compound	symmetry	case	functional	remark	result
MgP2O6 (magnesium metaphosphate)	C2/c	magnesium-site vacancy (VMg), site 4c at 0.25 0.25 0	HSE06	-	transition level ε(2-/-) measured from the VBM 1.88 eV; transition level ε(2-/-) measured down from the CBM 5.86 eV
wurtzite AlN	P63mc	B on Al's site	r²SCAN	-	transition level ε(0/+) measured from the VBM 0.04 eV
Bi4SnS7	P-3m1	S vacancy, site 2d at 1/3 2/3 0.92	HSE06	further charges may be stable	transition level ε(+/2+) measured from the VBM 1.07 eV; transition level ε(+/2+) measured down from the CBM 0.00 eV; transition level ε(0/+) measured from the VBM 1.07 eV; transition level ε(0/+) measured down from the CBM 0.00 eV
YOF (yttrium oxide fluoride)	Pnma	yttrium interstitial (Y_i)	DD-RSH-CAM	-	transition level ε(-/0) measured from the VBM 7.68 eV; transition level ε(-/0) measured down from the CBM 0.83 eV
wurtzite beryllium telluride	-	beryllium interstitial (Be_i)	HSE06	-	transition level ε(2-/-) measured from the VBM 2.61 eV; transition level ε(2-/-) measured down from the CBM 0.31 eV
Al2BiSb	I-42d	Bi vacancy	HSE06	-	transition level ε(3-/2-) measured from the VBM 0.79 eV; transition level ε(3-/2-) measured down from the CBM 0.47 eV
MgCdTeSe	R3m	selenium-site vacancy (VSe)	HSE06	further charges may be stable	transition level ε(0/2+) measured from the VBM 0.74 eV; transition level ε(0/2+) measured down from the CBM 1.09 eV
MoSeS	P-3m1	Se on Mo's site	DD-RSH-CAM	-	transition level ε(-/0) measured from the VBM 0.66 eV; transition level ε(-/0) measured down from the CBM 0.58 eV